Q: What does r²SCAN give for Ag4 In7 Zn1 [P-3m1]?
A: The width of hyperbolic range is 0.00 eV and the mean interband ε2 from 800 to 2500 nm is 56.

Q: What does r²SCAN give for IrAu2Zn3 [Cmmm]?
A: The width of hyperbolic range is 0.00 eV and the mean interband ε2 from 800 to 2500 nm is 36.

Task: estimate the r²SCAN result for Cu6 Ga5 Hf3 [Immm].
Answer: width of hyperbolic range 0.00 eV and mean interband ε2 from 800 to 2500 nm 39

Task: estimate the r²SCAN result for Fe1 Ni5 [Cmmm].
Answer: width of hyperbolic range 0.00 eV and mean interband ε2 from 800 to 2500 nm 36

Task: estimate the r²SCAN result for Pd1 Y2 Zn5 [Cmcm].
Answer: width of hyperbolic range 0.00 eV and mean interband ε2 from 800 to 2500 nm 58

Q: What does r²SCAN give for Ga2 Mg8 Zn1 [Immm]?
A: The width of hyperbolic range is 0.00 eV and the mean interband ε2 from 800 to 2500 nm is 48.

Task: estimate the r²SCAN result for C1 P1 Th2 [R-3m].
Answer: width of hyperbolic range 0.00 eV and mean interband ε2 from 800 to 2500 nm 9.9

Q: What does r²SCAN give for Ga1 Ir4 Sn3 Sr2 [P-4m2]?
A: The width of hyperbolic range is 0.00 eV and the mean interband ε2 from 800 to 2500 nm is 38.

Task: estimate the r²SCAN result for Cu3 Rh1 Y2 [Fmmm].
Answer: width of hyperbolic range 0.00 eV and mean interband ε2 from 800 to 2500 nm 33

Q: What does r²SCAN give for Pt2 Sn2 Sr1 [P2_1/m]?
A: The width of hyperbolic range is 0.00 eV and the mean interband ε2 from 800 to 2500 nm is 41.

Q: What does r²SCAN give for Al3 Rh1 Ti2 [P6_3/mmc]?
A: The width of hyperbolic range is 0.00 eV and the mean interband ε2 from 800 to 2500 nm is 42.

Task: estimate the r2SCAN+U result for Ni1 O2 Rh1 [R-3m].
Answer: width of hyperbolic range 0.09 eV and mean interband ε2 from 800 to 2500 nm 22

Q: What does r²SCAN give for Ca1 P2 Pd4 [P4_2/mnm]?
A: The width of hyperbolic range is 0.00 eV and the mean interband ε2 from 800 to 2500 nm is 45.

Q: What does r2SCAN+rVV10 give for Ag1 Pd1 Te4 [P2/m]?
A: The width of hyperbolic range is 0.00 eV and the mean interband ε2 from 800 to 2500 nm is 57.

Task: estimate the r²SCAN result for LaIr2P2 [I4/mmm].
Answer: width of hyperbolic range 0.00 eV and mean interband ε2 from 800 to 2500 nm 22

Task: estimate the r²SCAN result for Ga6 In1 Mg2 [Immm].
Answer: width of hyperbolic range 0.00 eV and mean interband ε2 from 800 to 2500 nm 49